First-principles data

* tetragonal Gd$_2$MgNi$_2$ (P4/mbm): r²SCAN bulk modulus 70 GPa
* monoclinic Sr$_4$Al$_2$Ge$_2$AsP (Pm): MACE-MPA-0 (machine-learned potential) volume 29.5 Å³/atom
* triclinic In$_4$AlGaP$_4$Sb$_2$ (P1), in the In$_4$AlGaAs$_4$Sb$_2$ lattice: r²SCAN lowest optical phonon at the zone centre (negative if imaginary) 52.29 cm⁻¹
* Ag2LaRh (Cmcm): PBEsol density of states within about 0.2 eV of the Fermi level 0.579 states/eV per atom